First-principles data

Ta₃Mo₅ intermetallic (space group Amm2, #38); r2SCAN meta-GGA; unit cell volume (16 atoms) 262.5 Å³; volume per atom 16.41 Å³
Ag₂MgSiTe₄ (space group I-42m, #121); r2SCANh; unit-cell volume (16 atoms) 499.2 Å³
Ag₂Al₂STe₂Se (space group C2, #5); HSE06 hybrid DFT; cell volume (16 atoms) 428.7 Å³
In₇NAs₆ (space group R3m, #160); r2SCAN meta-GGA; unit-cell volume (hexagonal axes) 1116 Å³; number of atoms in the cell 42
In₄AsSb₃ (space group R3m, #160); r2SCAN meta-GGA; volume of the conventional unit cell (hexagonal axes, 24 atoms) 804.5 Å³; volume per atom 33.52 Å³
Sc₃MgPt₂ intermetallic (space group P4/mmm, #123); r2SCAN meta-GGA; unit cell volume 115.4 Å³; number of formula units Z 1
rubidium calcium tantalum oxide RbCa₂TaO₅ (space group Immm, #71); mBEEF; cell volume V (18 atoms) 268.8 Å³
Ta₃BC₂ (space group Pmmn, #59); r2SCAN meta-GGA; conventional cell volume 269.5 Å³; number of atoms in the cell 24
L10 FeNi (space group P4/mmm); DFT-LDA; volume of the unit cell 20.67 Å³; number of atoms in the cell 2
copper nickel oxide Cu₆NiO₄ (space group P2₁2₁2, #18); PBE+U; unit cell volume 267.3 Å³; number of atoms in the cell 22
Pb3Sn2SeTe4 (space group Imm2); HSE06 hybrid DFT; cell volume (20 atoms) 656.6 Å³
tetragonal PbTiO3 (space group P4mm); DFT-LDA; cell volume V (Z = 1) 59.95 Å³; volume per atom 11.99 Å³
Pb2CGe (space group R3m); GGA-PBEsol; unit cell volume (hexagonal axes) 296.4 Å³; number of formula units Z 3; volume per atom 24.70 Å³
magnesium tin sulfide MgSnS₂ (space group Pmmm, #47); r2SCAN meta-GGA; cell volume V (Z = 3) 255.5 Å³
Ti2Te3S3 (space group Pm); r2SCAN+rVV10; volume of the conventional unit cell 185.8 Å³; number of atoms in the cell 8; volume per atom 23.22 Å³
Ba2La2Ag2SeS5 (space group Cm); MACE-MPA-0 (machine-learned potential); unit-cell volume 657.7 Å³; number of atoms in the cell 24